Ba5GeSb2 in Pnma, #62 by r2SCAN+rVV10 → electric field gradient (EFG) Vzz at germanium nuclei 4.75 ×10²¹ V/m², Ge quadrupolar asymmetry parameter ηQ 0.66, magnitude of the Ge quadrupole coupling constant 22.5 MHz, highest pure quadrupole resonance frequency of germanium 3.61 MHz, electric field gradient (EFG) Vzz at antimony nuclei 4.41 ×10²¹ V/m², Sb quadrupolar asymmetry parameter ηQ 0.85